First-principles data

Na2Mn2Si2O7 (No. 14) by r2SCAN+U → stabilization energy of the most stable spin configuration found, collinear or not, relative to the trial's own configuration 0.0 meV per magnetic atom, noncollinear stabilization energy with the crystal structure held fixed 0.0 meV per magnetic atom, noncollinear (NCL) energy gain ΔE vs. the lowest collinear (CL) state 0.0 meV per magnetic atom, energy lowering from the most stable planar or collinear to a non-coplanar spin structure 0.0 meV per magnetic atom, energy gain of the most stable spin configuration, collinear or otherwise, over ferromagnetic alignment 17 meV per magnetic atom, magnetisation with non-collinear order allowed 0.00 T